Calculated properties

We ran HSE06 on a ruthenium-on-lanthanum substitution (Ru(La)) in a-La₄₀O₆₀ (at.%) (remark: this method failed its lab check; a learned potential made the glass) and found that its site-to-site spread (1σ) of the (+3/+2) transition level above the valence band maximum is 0.32 eV, its site-to-site spread (1σ) of the (+2/+1) transition level above the valence band maximum is 0.15 eV, its site-to-site spread (1σ) of the (+1/0) transition level above the valence band maximum is 0.13 eV and its site-to-site spread (1σ) of the (0/-1) transition level above the valence band maximum is 0.16 eV.
When a fluorine-on-oxygen substitution (F(O)) in a-Te₃₃.₃₃O₆₆.₆₇ (at.%) is calculated with HSE06 (remark: this method failed its lab check; a learned potential made the glass; the carrier often lies away from the defect), the site-to-site spread (1σ) of the (0/-1) transition level above the valence band maximum is 0.17 eV and the site-to-site spread (1σ) of the (+1/-1) transition level above the valence band maximum is 0.11 eV.
We ran HSE06 on a selenium-on-oxygen substitution (Se(O)) in a-Al₄₀O₆₀ (at.%) (remark: this method failed its lab check; a learned potential made the glass; the carrier often lies away from the defect; often metastable) and found that its site-to-site spread (1σ) of the (0/-1) transition level above the valence band maximum is 0.27 eV.
When a copper-on-magnesium substitution (Cu(Mg)) in a-Ca₁₀Mg₁₀Si₂₀O₆₀ (at.%) is calculated with HSE06 (remark: this method failed its lab check; a learned potential made the glass; HSE06 spreads holes too much in silica), the site-to-site spread (1σ) of the (+1/0) transition level above the valence band maximum is 0.24 eV and the site-to-site spread (1σ) of the (0/-1) transition level above the valence band maximum is 0.69 eV.
We ran HSE06 on a carbon-on-oxygen substitution (C(O)) in a-La₁₈.₁₈Si₁₈.₁₈O₆₃.₆₄ (at.%) (remark: this method failed its lab check; a learned potential made the glass) and found that its site-to-site spread (1σ) of the (+2/+1) transition level above the valence band maximum is 0.54 eV, its site-to-site spread (1σ) of the (+1/0) transition level above the valence band maximum is 0.39 eV, its site-to-site spread (1σ) of the (0/-1) transition level above the valence band maximum is 0.69 eV, its site-to-site spread (1σ) of the (-1/-2) transition level above the valence band maximum is 0.40 eV, its site-to-site spread (1σ) of the (+1/-1) transition level above the valence band maximum is 0.31 eV and its site-to-site spread (1σ) of the (0/-2) transition level above the valence band maximum is 0.51 eV.
We ran HSE06 on Si on O's site in amorphous Si2N2O (remark: this method failed its lab check in oxides; a learned potential made the glass) and found that its site-to-site spread (1σ) of the (+2/+1) transition level above the valence band maximum is 0.86 eV, its site-to-site spread (1σ) of the (+1/0) transition level above the valence band maximum is 0.76 eV, its site-to-site spread (1σ) of the (0/-1) transition level above the valence band maximum is 0.43 eV, its site-to-site spread (1σ) of the (-1/-2) transition level above the valence band maximum is 0.43 eV, its site-to-site spread (1σ) of the (+2/0) transition level above the valence band maximum is 0.64 eV and its site-to-site spread (1σ) of the (0/-2) transition level above the valence band maximum is 0.27 eV.
When a nitrogen interstitial (Nᵢ) in a-Al₂₈.₅₇Mg₁₄.₂₉O₅₇.₁₄ (at.%) is calculated with HSE06 (remark: this method failed its lab check; a learned potential made the glass), the site-to-site spread (1σ) of the (-1/-3) transition level above the valence band maximum is 0.43 eV and the site-to-site spread (1σ) of the (0/-3) transition level above the valence band maximum is 0.21 eV.
When interstitial Cu in amorphous TiO2 is calculated with HSE06 (remark: this method failed its lab check; a learned potential made the glass; the carrier often lies away from the defect), the site-to-site spread (1σ) of the (+1/0) transition level above the valence band maximum is 0.06 eV and the site-to-site spread (1σ) of the (0/-1) transition level above the valence band maximum is 0.04 eV.
We ran HSE06 on interstitial Co in amorphous HfAl2O5 (remark: this method failed its lab check; a learned potential made the glass; often metastable) and found that its site-to-site spread (1σ) of the (+4/+3) transition level above the valence band maximum is 0.29 eV.
We ran HSE06 on N on O's site in amorphous SrTiO3 (remark: this method failed its lab check; a learned potential made the glass) and found that its site-to-site spread (1σ) of the (+1/0) transition level above the valence band maximum is 0.36 eV, its site-to-site spread (1σ) of the (0/-1) transition level above the valence band maximum is 0.37 eV and its site-to-site spread (1σ) of the (+1/-1) transition level above the valence band maximum is 0.35 eV.
We ran HSE06 on Co on Al's site in amorphous LaAlO3 (remark: this method failed its lab check; a learned potential made the glass) and found that its site-to-site spread (1σ) of the (+1/0) transition level above the valence band maximum is 0.24 eV, its site-to-site spread (1σ) of the (0/-1) transition level above the valence band maximum is 0.18 eV and its site-to-site spread (1σ) of the (-1/-2) transition level above the valence band maximum is 0.22 eV.
We ran HSE06 on Ge on Ga's site in amorphous Ga2O3 (remark: this method failed its lab check; a learned potential made the glass) and found that its site-to-site spread (1σ) of the (0/-1) transition level above the valence band maximum is 0.35 eV and its site-to-site spread (1σ) of the (+1/-1) transition level above the valence band maximum is 0.27 eV.
We ran HSE06 on a silicon-on-yttrium substitution (Si(Y)) in a-Y₄₀O₆₀ (at.%) (remark: this method failed its lab check; a learned potential made the glass; the carrier often lies away from the defect) and found that its site-to-site spread (1σ) of the (+1/0) transition level above the valence band maximum is 0.10 eV and its site-to-site spread (1σ) of the (0/-1) transition level above the valence band maximum is 0.48 eV.
When a rhodium-on-zirconium substitution (Rh(Zr)) in a-Zr₃₃.₃₃O₆₆.₆₇ (at.%) is calculated with HSE06 (remark: this method failed its lab check; a learned potential made the glass), the site-to-site spread (1σ) of the (+1/0) transition level above the valence band maximum is 0.39 eV, the site-to-site spread (1σ) of the (0/-1) transition level above the valence band maximum is 0.23 eV, the site-to-site spread (1σ) of the (-1/-2) transition level above the valence band maximum is 0.29 eV, the site-to-site spread (1σ) of the (-2/-3) transition level above the valence band maximum is 0.33 eV and the site-to-site spread (1σ) of the (+1/-1) transition level above the valence band maximum is 0.20 eV.
We ran HSE06 on Y on Zr's site in amorphous Zr2Al2O7 (remark: this method failed its lab check; a learned potential made the glass; the carrier often lies away from the defect) and found that its site-to-site spread (1σ) of the (0/-1) transition level above the valence band maximum is 0.22 eV.
When Ge on Sc's site in amorphous Sc2O3 is calculated with HSE06 (remark: this method failed its lab check; a learned potential made the glass), the site-to-site spread (1σ) of the (+1/0) transition level above the valence band maximum is 0.18 eV, the site-to-site spread (1σ) of the (0/-1) transition level above the valence band maximum is 0.11 eV and the site-to-site spread (1σ) of the (+1/-1) transition level above the valence band maximum is 0.10 eV.